DFT results

hexagonal DyPtSn (space group P-62m) / r²SCAN, with independent particles / optical constant k of the film at 193 nm 2.11 / thin-film refractive index (n) at λ = 193 nm 1.48 / thickness giving an optical density (OD) of 3 at a wavelength of 193 nm 52 nm